Simulation summary

| formula | space group | case | functional | mean in-plane tensile surface stress [N/m] |
|---|---|---|---|---|
| orthorhombic La$_{2}$MgZnSe$_{5}$(010) | Cmc2$_{1}$, #36 | top layer Se, then Se | DFT (r2SCAN) | 0.8 |
| tetragonal MnPt$_{2}$Cu(111) | P4/mmm, #123 | top layer MnPt$_{2}$Cu, then MnPt$_{2}$Cu | DFT (r2SCAN) | 2.4 |
| tetragonal Ta$_{8}$Fe(101) | I4/mmm, #139 | top layer 3 Ta, then Ta$_{2}$Fe | DFT (r2SCAN) | 2.3 |
| K2(OH)Br | P21/m | (001) surface, ending in K over Br | DFT (r2SCAN) | 0.2 |
| tetragonal Zr$_{4}$RhIr(110) | I422, #97 | top layer a half-occupied layer of Zr, then Zr | DFT (r2SCAN) | 1.9 |
| low-temperature phase MnBi(11-22) | - | top layer a half-occupied layer of Mn, then Bi | DFT (r2SCAN) | 0.0 |
| Pt5ZnP | P4/mmm | (100) surface, ending in half a plane of Pt2Zn over Pt3P | DFT (r2SCAN) | 2.0 |
| Ba4Pt | P2/m | (100) surface, ending in Ba over Ba and Pt | r2SCAN+rVV10 | -0.2 |
| rhombohedral KAsF$_{6}$(11-20) | R-3m, #166 | top layer 2 F, then KAsF$_{2}$ | DFT (r2SCAN) | 0.2 |
| ε-TiO(10-10) | - | top layer O, then Ti | DFT (r2SCAN) | -1.5 |
| trigonal CaCu$_{2}$S$_{2}$(10-11) | P-3m1, #164 | top layer Cu, then S | DFT (r2SCAN) | 0.4 |
| tetragonal La$_{4}$ZnGa$_{3}$(001) | I4/mmm, #139 | top layer a half-occupied layer of ZnGa, then 2 La | DFT (r2SCAN) | 0.5 |
| BaNiSi2 | Pmmn | (011) surface, ending in Ba over Si | DFT (r2SCAN) | 1.0 |
| orthorhombic La$_{2}$Rh$_{5}$B$_{4}$(111) | Fmmm, #69 | top layer a half-occupied layer of Rh, then La | DFT (r2SCAN) | 2.0 |
| tetragonal CaBiS$_{2}$F(112) | P4/nmm, #129 | top layer S (out of CaS), then Bi, a half-occupied layer of F, S, Ca (out of CaS) and CaS | r2SCAN+rVV10 | 0.4 |
| tetragonal C$_{24}$H$_{20}$BNa(110) | I-42m, #121 | top layer H, then C | r2SCAN+rVV10 | 0.0 |